r²SCAN gives Sc3RhIr2 (space group #164) a g(EF) of 0.26 per eV per atom.

r²SCAN gives Pt4Ge2Bi3 (space group #12) a g(EF) of 0.34 per eV per atom.

r²SCAN gives Sc4Rh7P6 (space group #229) a g(EF) of 0.40 per eV per atom.